Computed values

PBE0 run on beta-gallia [C2/m], Mg-for-Ga substitution neighboring a Hf-for-Ga substitution finished: Eb (energy cost of separating the pair) for Hf(Ga)⁺ + Mg(Ga)⁰ -> (Hf(Ga)–Mg(Ga))⁺ = 0.25 eV, Eb (energy cost of separating the pair) for Hf(Ga)⁺ + Mg(Ga)⁻ -> (Hf(Ga)–Mg(Ga))⁰ = 0.56 eV
HSE06 run on cubic Sc2O3 [Ia-3], F on O's site next to a vacancy of O finished: Eb (energy cost of separating the pair) for Fermi level at the host's own trapped hole's level = -0.43 eV, Eb (energy cost of separating the pair) for EF at midgap = -0.43 eV, Eb (energy cost of separating the pair) for EF at the CBM = 0.00 eV, Eb (energy cost of separating the pair) for neutral pair from neutral constituents = 0.23 eV